At the HSE06 hybrid DFT level, F as an interstitial at the interface of AlAs on GaAs(001) (1.56×10¹⁴ per cm²) shows an energy of an interstitial in GaAs away from the interface, relative to the main interface site of 0.82 eV, an interstitial site energy at the interface, referenced to the main interface site of -0.01 eV and an energy of an interstitial in AlAs away from the interface, relative to the main interface site of 0.11 eV. According to HSE06 hybrid DFT, PtSi(110)/Si(111) contact with Se dopant atoms on interfacial Si sites (at a coverage of 1.3 × 10¹⁴ atoms cm⁻²) (remark: an idealized interface; the same calculation in r2SCAN failed its lab check) has a site energy w.r.t. the main interface site (substitutional, bulk-like Si) of 2.02 eV, a substitutional impurity energy in the third atomic plane of silicon, referenced to the principal interface site of 1.28 eV, a relative energy when substituting for Si in the first PtSi atomic layer (main interface site = 0) of 0.00 eV and a ΔE (substituting for Si in bulk PtSi, relative to the main interface site) of 2.52 eV. According to HSE06 hybrid DFT, Al in place of Ge or Si at the interface of Si on Si0.75Ge0.25(001) (1.66×10¹⁴ per cm²) (remark: the alloy is an ordered stand-in) has a ΔE (substituting for Si in bulk Si₀.₇₅Ge₀.₂₅, relative to the main interface site) of 0.00 eV, an energy relative to the main interface site (Si site, third atomic layer of Si₀.₇₅Ge₀.₂₅) of 0.00 eV, a ΔE (substituting for Si in Si₀.₇₅Ge₀.₂₅ atomic layer 2, relative to the main interface site) of 0.01 eV and a site energy w.r.t. the main interface site (substitutional, bulk-like Si) of 0.18 eV. At the HSE06 hybrid DFT level, TiSi(010)/Si(110) contact with S dopant atoms on interfacial Si sites (at a coverage of 1.59 × 10¹⁴ atoms cm⁻²) (remark: the contact is strongly strained; an idealized interface; the same calculation in r2SCAN failed its lab check) shows a site energy w.r.t. the main interface site (substitutional, bulk-like Si) of 2.62 eV, a substitutional impurity energy in the third atomic plane of silicon, referenced to the principal interface site of 1.81 eV, an E(Si site, 1st atomic layer of Si) − E(main interface site) of 0.00 eV and a ΔE (substituting for Si in bulk TiSi, relative to the main interface site) of 1.15 eV. According to HSE06 hybrid DFT, B in place of Ge at the interface of Al(001) on Ge(001) (1.55×10¹⁴ per cm²) (remark: an idealized interface; the same calculation in r2SCAN failed its lab check) has a site energy w.r.t. the main interface site (substitutional, bulk-like Ge) of 0.44 eV and a substitutional impurity energy in the third atomic plane of germanium, referenced to the principal interface site of 0.00 eV. According to r2SCAN meta-GGA, Sc₃Si₅(11-20)/Si(001) contact with Se dopant atoms on interfacial Si sites (at a coverage of 1.12 × 10¹⁴ atoms cm⁻²) (remark: an idealized interface; this method failed its lab check) has a site energy w.r.t. the main interface site (substitutional, bulk-like Si) of 2.90 eV, a relative energy (Si site in the 7th atomic layer of Si vs. main interface site) of 2.90 eV, a substitutional impurity energy in the third atomic plane of silicon, referenced to the principal interface site of 2.60 eV, an E(Si site, 1st atomic layer of Si) − E(main interface site) of 1.61 eV, a relative energy when substituting for Si in the first Sc₃Si₅ atomic layer (main interface site = 0) of 0.52 eV and an energy difference between the Si-substitutional interface site and the main interface site (former minus latter) of 0.23 eV.